Q: What does GFN1-xTB (tight binding) give for Si₁₅C (Amm2)?
A: The unit cell volume is 651.1 Å³ and the number of atoms in the cell is 32.

Q: What does MACE-MPA-0 (machine-learned potential) give for AgRhHf₄ (P4/mmm)?
A: The unit cell volume (6 atoms) is 118.0 Å³.

Task: estimate the r²SCAN result for MoCa₂SrO₆ (P2₁/c).
Answer: unit cell volume (20 atoms) 272.4 Å³ and volume per atom 13.62 Å³

Task: estimate the r²SCAN result for GaNi₅Sc₆ (Cmmm).
Answer: unit cell volume 386.9 Å³ and number of formula units Z 2

Q: What does PET-OMat-S (machine-learned potential) give for CaFeAuSi2 (I-4m2) (remark: not the ground state)?
A: The unit cell volume (Z = 2) is 173.8 Å³.

Task: estimate the r²SCAN result for In₃AgP₂Te₂ (P4̄m2).
Answer: unit cell volume (8 atoms) 237.1 Å³

Task: estimate the r²SCAN result for Y5AsSe4 (Immm).
Answer: unit cell volume (20 atoms) 481.0 Å³

Task: estimate the r²SCAN result for MgAu2GeS2Se2 (C2).
Answer: unit cell volume 396.6 Å³ and number of formula units Z 2

Task: estimate the SevenNet-l3i5 (machine-learned potential) result for FeRu₂Si (Fm3̄m).
Answer: unit cell volume (16 atoms) 206.9 Å³ and volume per atom 12.93 Å³

Q: What does PBEsol give for GaZnMg (P6₃/mmc)?
A: The unit cell volume (Z = 2) is 103.6 Å³.

Task: estimate the PBEsol result for Zn₇Mg₃Te₁₀ (P4̄m2).
Answer: unit cell volume (20 atoms) 589.4 Å³ and volume per atom 29.47 Å³

Q: What does PBE+U give for PtGd₃Ge₂ (Pnma)?
A: The unit cell volume is 586.1 Å³ and the number of atoms in the cell is 24.

Q: What does SevenNet-l3i5 (machine-learned potential) give for CdPb₅S₄Se₂ (C2/m)?
A: The unit cell volume is 649.1 Å³, the number of formula units Z is 2 and the volume per atom is 27.05 Å³.

Q: What does r2SCAN+rVV10 give for TlBSe₄ (C2/c)?
A: The unit cell volume is 626.4 Å³, the number of formula units Z is 4 and the volume per atom is 26.10 Å³.

Q: What does r²SCAN give for AuAg₂Pd₅ (Cmmm)?
A: The unit cell volume is 252.1 Å³ and the number of atoms in the cell is 16.

Task: estimate the PET-MAD-S 1.6 (machine-learned potential) result for HfTa₂AsP₂ (Amm2).
Answer: unit cell volume (Z = 2) 203.0 Å³

Q: What does r2SCAN+D4 give for 2H-TaTe2 (P63/mmc)?
A: The unit cell volume (6 atoms) is 168.4 Å³.

Task: estimate the r2SCAN+rVV10 result for AgIr₃La₆ (P2₁/m).
Answer: unit cell volume 593.8 Å³ and number of atoms in the cell 20

Task: estimate the r2SCAN+rVV10 result for CdI2-type stannic selenide.
Answer: unit cell volume 78.98 Å³ and number of formula units Z 1

Task: estimate the r²SCAN result for RbNaTeBr6 (P312).
Answer: unit cell volume (9 atoms) 351.4 Å³ and volume per atom 39.04 Å³

Q: What does PET-MAD-S 1.6 (machine-learned potential) give for TiAl3-type Ga₃Nb?
A: The unit cell volume is 125.3 Å³, the number of formula units Z is 2 and the volume per atom is 15.66 Å³.

Q: What does HSE06 give for CdZn₃Be₂Se₂S₂Te₂ (P1)?
A: The unit cell volume is 269.3 Å³, the number of formula units Z is 1 and the volume per atom is 22.45 Å³.

Task: estimate the PBE result for Cs2Cu5Au13 (C2/m).
Answer: unit cell volume (40 atoms) 912.8 Å³

Q: What does r²SCAN give for Pd₄BaSi₄ (I4/m)?
A: The unit cell volume is 335.9 Å³, the number of formula units Z is 2 and the volume per atom is 18.66 Å³.

Task: estimate the PET-OMat-S+D3(BJ) (machine-learned potential) result for Nowotny–Juza lithium zinc phosphide.
Answer: unit cell volume 179.4 Å³ and number of formula units Z 4

Q: What does PBEsol give for Sn₄In₂NiSc₂ (Cmmm)?
A: The unit cell volume (18 atoms) is 388.5 Å³ and the volume per atom is 21.58 Å³.

Task: estimate the MS0 result for IrW (Cmmm).
Answer: unit cell volume 117.9 Å³ and number of atoms in the cell 8

Q: What does PBEsol give for Pb₂BeMgP₄ (I4̄)?
A: The unit cell volume is 370.8 Å³ and the number of atoms in the cell is 16.

Q: What does r2SCAN+rVV10 give for In₈CdCs₃ (I4̄m2)?
A: The unit cell volume is 824.2 Å³ and the number of atoms in the cell is 24.

Q: What does mBEEF give for ZrScS₃ (P6̄c2)?
A: The unit cell volume is 223.2 Å³ and the number of formula units Z is 2.

Task: estimate the HSE06+D3 result for PbTl₄Te₃ (I4/mcm).
Answer: unit cell volume 978.2 Å³ and number of formula units Z 4

Q: What does r²SCAN give for SrTiSi2O7 (Cmcm)?
A: The unit cell volume is 548.1 Å³, the number of atoms in the cell is 44 and the volume per atom is 12.46 Å³.